r²SCAN run on CoSi2Zr2 (space group No. 12), neutral Co vacancy (V_Co), Co-rich regime finished: energy of formation = 1.7 eV
r²SCAN run on L12 FeNi3 (space group No. 221), neutral Fe vacancy (V_Fe), Fe-rich regime finished: unrelaxed E_form = 1.88 eV, net moment change = -3.3 μ_B
r²SCAN run on BaCd4Pt2 (space group No. 136) finished: bulk elastic modulus = 78 GPa
r²SCAN run on (0001)-oriented BiPSn4Te4 surface (space group No. 160) finished: surface energy = 0.3 J/m^2
r2SCAN+rVV10 run on Au (100) (Fm-3m) on a BaZrN2 (001) (P4/nmm) substrate finished: shortest distance across the interface = 3.59 Å, interface dipole Δ = 2.86 eV
r2SCAN + SOC run on AgBiOS (space group P4/nmm) (remark: The undoped crystal's own electrons and holes change the coefficient by 10 μV/K or more up to 10¹⁸ per cm³ at 600 K and up to 10¹⁹ at 900 K, and the second set's often at heavier doping and lower temperature too. Those values, of which some even have their sign reversed, hang on the gap, and on giving electrons and holes the same relaxation time. r2SCAN usually makes a gap too narrow. HSE06 gives these bands a gap of 1.12 eV) finished: a-axis electrical conductivity per relaxation time σ/τ of the undoped material at 600 K = 0.011 ×10¹⁸ per Ω m s, a-axis electrical conductivity per relaxation time σ/τ of the undoped material at 900 K = 0.19 ×10¹⁸ per Ω m s, intrinsic electrical conductivity in the c direction divided by the relaxation time at 600 K = 0.0050 ×10¹⁸ per Ω m s, intrinsic electrical conductivity in the c direction divided by the relaxation time at 900 K = 0.070 ×10¹⁸ per Ω m s
r2SCAN+U run on Ni5O15Sr6 (space group No. 155), neutral Sr vacancy (V_Sr), Wyckoff position 9e at (0.66, 0, 0.5), Sr-rich limit finished: net moment change = -2 μ_B
r2SCAN + SOC run on Al3Co4Ta (space group No. 139) finished: Co orbital magnetic moment (spin quantization axis along a) = 0.020 μ_B